{"formula": "CdZn2S2Se", "sg": "C222", "case": "+1.5% biaxial strain in the (001) plane", "xc": "HSE06", "lowest zone-centre optic mode frequency (negative when imaginary) [cm^-1]": 35.93}
{"formula": "monoclinic AlGaTe3", "sg": "Cc", "xc": "PBEsol", "lowest zone-centre optic mode frequency (negative when imaginary) [cm^-1]": 29.89}
{"formula": "tetragonal Co4Ni5", "sg": "I4/mmm", "xc": "SevenNet-0 (machine-learned potential)", "lowest zone-centre optic mode frequency (negative when imaginary) [cm^-1]": 152.1}
{"formula": "Co2PtTiSi2", "sg": "P-4m2", "xc": "PBEsol", "lowest zone-centre optic mode frequency (negative when imaginary) [cm^-1]": -68.59}
{"formula": "orthorhombic MgGa2GeN4", "sg": "Pmm2", "xc": "HISS", "lowest zone-centre optic mode frequency (negative when imaginary) [cm^-1]": 152.4}
{"formula": "trigonal ZnHgSe2", "sg": "P3m1", "xc": "SevenNet-l3i5 (machine-learned potential)", "lowest zone-centre optic mode frequency (negative when imaginary) [cm^-1]": 20.74}
{"formula": "monoclinic LaLuTa2O8", "sg": "C2", "xc": "r2SCAN", "lowest zone-centre optic mode frequency (negative when imaginary) [cm^-1]": 97.45}
{"formula": "trigonal AgAlS2 (silver aluminium sulfide)", "sg": "P3m1", "case": "-0.5% biaxial strain in the (10-10) plane", "xc": "r2SCAN", "lowest zone-centre optic mode frequency (negative when imaginary) [cm^-1]": 37.29}
{"formula": "orthorhombic Ba3Mn2O5", "sg": "Immm", "case": "on the lattice of Ba3Cu2O5", "xc": "r2SCAN", "lowest zone-centre optic mode frequency (negative when imaginary) [cm^-1]": 73.41}
{"formula": "tetragonal AgHg2GaS4", "sg": "I-42m", "xc": "PBEsol", "lowest zone-centre optic mode frequency (negative when imaginary) [cm^-1]": 28.00}
{"formula": "Cu2SiO4", "sg": "I-42d", "xc": "PET-OMat-S (machine-learned potential)", "lowest zone-centre optic mode frequency (negative when imaginary) [cm^-1]": 67.90}
{"formula": "Hf2InN", "sg": "R3m", "xc": "HSE06", "lowest zone-centre optic mode frequency (negative when imaginary) [cm^-1]": 78.68}